{"formula": "Al3P2As", "sg": "P-4m2", "xc": "r2SCAN meta-GGA", "volume per atom [Å³/atom]": 21.2}
{"formula": "W-Ag-Cu compound WAg2Cu", "sg": "P4/mmm, No. 123", "xc": "PET-OMat-S (machine-learned potential)", "volume per atom [Å³/atom]": 15.6}
{"formula": "lanthanum rhodium fluoride LaRhF6", "sg": "R-3, No. 148", "xc": "DFT (PBEsol)", "volume per atom [Å³/atom]": 17.5}
{"formula": "neptunium telluride NpTe", "sg": "Fm-3m, No. 225", "xc": "DFT-LDA", "volume per atom [Å³/atom]": 27.6}